Computed values

F on O's site in MgMoTeO6 in P21212 (site 4c at 0.22 0.67 0.11) was studied in r2SCAN+rVV10 with HSE06 band edges, where its FWHM at 300 K of the luminescence from hole capture by a centre of charge 0 equals 0.64 eV.
A Se self-interstitial (Se_i) in Rb2CuTaSe4 in Fddd, orthorhombic was studied in r2SCAN+rVV10 with HSE06 band edges, where its FWHM at 300 K of the luminescence from hole capture by a centre of charge -1 equals 0.50 eV.
Within r2SCAN with HSE06 band edges, an O-for-F substitution (O_F) in alpha-calcium pentafluoroaluminate (4e Wyckoff site, (x, y, z) = (0, 0.06, 0.25)) is found to have a full width at half maximum of the emission band at 300 K for electron capture at charge 0 of 0.95 eV.
N on Al's site in 4H-AlN in P63mc (site 2a at 0 0 0) was studied in r2SCAN with HSE06 band edges (remark: further charges may be stable), where its FWHM at 300 K of the luminescence from hole capture by a centre of charge -1 equals 0.62 eV.